Computed values

With Boltzmann equation in PET-OMat, on a structure that the potential relaxed and DFT didn't, we obtain for Mg2Ni3O6 (space group C2) (temperature: 300) (remark: without scattering by spins) a κph at 300 K along the most thermally conductive direction, from the BTE using a machine learning potential (MLP) of 5.20 W/(m·K) and a κ_lat (a axis, 300 K, MLIP-BTE) of 5.20 W/(m·K).